When VBeLiO4 (No. 82) is calculated with r2SCAN, the magnetic moment is 0.00 μB per formula unit.

We ran r2SCAN on Sn2Cu3Co3 (No. 166) (remark: another spin order may be lower) and found that its total spin moment is 4.15 μB per formula unit.